DFT results

r²SCAN predicts that rhombohedral Ag4SnP10 (space group R3m, No. 160) has an elastic constant C11 of 125 GPa, an elastic constant C12 of 42.9 GPa, an elastic constant C13 of 31.1 GPa, an elastic constant C33 of 144 GPa, an elastic constant C44 of 32.0 GPa and an elastic constant C14 of 13.1 GPa. r²SCAN gives monoclinic Sc3Cu2Al4 (space group C2/m, No. 12) a zz component of the Cu electric-field-gradient tensor in its principal axis system of 3.44 ×10²¹ V/m², a quadrupole asymmetry parameter for copper of 0.26, a magnitude of the Cu quadrupole coupling constant of 18.3 MHz and a max. NQR freq. (Cu) of 9.25 MHz. r²SCAN + SOC predicts that valence-band holes in triclinic C12H12CdN12 (space group P-1, No. 2) (remark: The holes are so heavy that they may hop rather than move in bands, which the calculation assumes) has a thermopower S with 1e+18 carriers/cm³ at room temperature of 733 μV K⁻¹, a thermopower S with 1e+19 carriers/cm³ at room temperature of 534 μV K⁻¹, a thermopower S with 1e+20 carriers/cm³ at room temperature of 335 μV K⁻¹ and a thermopower S with 1e+21 carriers/cm³ at room temperature of 132 μV K⁻¹. r²SCAN predicts that hexagonal Hf2Ti3Ir (space group P6_3/mmc, No. 194) has a SOC-corrected cohesive energy of 5.85 eV atom⁻¹. DFT-LDA predicts that cubic Mo6RhAl (space group Pm-3, No. 200) has a volume per atom of 14.6 Å³ per atom. rev-vdW-DF2 gives monoclinic AgAuP2O4 (space group Pm, No. 6) (1 + 1 superlattice) a ΔH_f of -1.17 eV atom⁻¹. r²SCAN predicts that CaIrVO6 (space group C2/c) has a splitting between the top valence band and the next same-spin band of 0.00 eV. PET-OMat-S (machine-learned potential) gives tetragonal IrPt (space group I4_1/amd, No. 141) a ΔH_f of 0.06 eV atom⁻¹.